Simulation summary

r2SCAN run on Li₂SSe₃V₂ (space group P3m1) finished: electron effective mass = 2.20 m_e
r2SCAN run on As₄ScY₃ (space group Cmmm) finished: CIE 1976 lightness = 68, CIELAB red-green coordinate a* = 0.00, b* = 1, chroma in the CIE L*a*b* colour space = 1
r²SCAN+U+rVV10 run on Al₂Br₈Ti (space group C2/c) finished: volume per atom = 30.5 Å³ per atom
r²SCAN+rVV10 with HSE06 band edges run on t-HfO₂(001) on top of cubic SrTe(100) finished: barrier height for holes going from HfO₂ to SrTe = -3.85 eV, barrier height for electrons going from SrTe to HfO₂ = 0.26 eV
r2SCAN run on AlHf₅ (space group Cmmm) finished: average Hf Bader charge = 0.20 e, average Al Bader charge = -0.99 e
r²SCAN+rVV10 run on Ba₅Br₅Rh (space group C2/m) finished: average Ba Bader charge = 1.29 e, average Rh Bader charge = -2.24 e, average Br Bader charge = -0.84 e
r²SCAN+SOC run on AgCdInS3 (space group Cm), holes (remark: The undoped crystal's own electrons and holes change the coefficient by 10 μV/K or more up to 10¹⁸ per cm³ at 600 K and up to 10¹⁹ at 900 K, and the second set's often at heavier doping and lower temperature too. Those values, of which some even have their sign reversed, hang on the gap, and on giving electrons and holes the same relaxation time. r2SCAN usually makes a gap too narrow. HSE06 gives these bands a gap of 1.25 eV) finished: Seebeck coefficient (1e+18 cm⁻³ doping, 900 K) = -107 μV/K, Seebeck coefficient (1e+19 cm⁻³ doping, 900 K) = 414 μV/K, Seebeck coefficient (1e+20 cm⁻³ doping, 900 K) = 291 μV/K, Seebeck coefficient (1e+21 cm⁻³ doping, 900 K) = 105 μV/K
r2SCAN run on HfNSc₂Zn (space group P4/mmm) finished: electric field gradient Vzz at N = -0.22 ×10²¹ V/m², asymmetry parameter η of the N EFG tensor = 0.00, magnitude of e²qQ/h at the N site = 0.106 MHz, max. NQR freq. (N) = 0.080 MHz
HSE06+SOC run on AgNbO₇Se₂ (space group Cmcm), electron transport finished: (S²σ/τ)_max at T = 300 K = 16 ×10¹⁰ W/(m K² s), (S²σ/τ)_max at T = 600 K = 31 ×10¹⁰ W/(m K² s), (S²σ/τ)_max at T = 900 K = 46 ×10¹⁰ W/(m K² s)
HSE06 run on C₁₀H₆CuN₄O₄ (space group P2₁/c) finished: calculated minimum direct band gap = 3.74 eV
r2SCAN run on AgIrLa₂Zn (space group P2₁/m) finished: real relative permittivity (n² − k²) at 633 nm = -2.2, optical dielectric constant (imaginary part, 633 nm) = 16
r2SCAN run on H₆O₁₂P₃Sc (space group R3c) finished: shear modulus = 26.2 GPa, Young's modulus of elasticity = 67.0 GPa, Poisson's ratio ν = 0.28, ρ = 2.16 g/cm^3, bulk modulus (K) = 50.1 GPa, Ranganathan–Ostoja-Starzewski anisotropy index = 0.68
HSE06 run on CdMn2SnO6 (space group R3) finished: mh* (harmonic average over directions) = 1.139 m_e, maximum local spin moment = 4.337 μ_B
r²SCAN+rVV10 run on CsSe₂TbTeZn (space group Cmcm) finished: shortest Zn–Se bond length = 2.44 Å, shortest Zn–Te bond length = 2.70 Å, shortest Tb–Se bond length = 2.88 Å, shortest Cs–Se bond length = 3.64 Å
r²SCAN+rVV10 shifted to the HSE06 gap run on AtBr₇Nb₃ (space group P3m1) finished: calculated optical absorption onset relative to Eg = 0.08 eV, direct absorption edge (α = 10 μm⁻¹) = 1.22 eV, α_direct at λ = 589 nm = 3.4 per μm, photovoltaic efficiency limit of a 0.5 μm film from direct optical transitions = 28.1 %
r2SCAN run on Sc4Pd2CuAg (space group R-3m) finished: resistivity–mean free path product along the worst axis = 9.61 ×10⁻¹⁶ Ω m²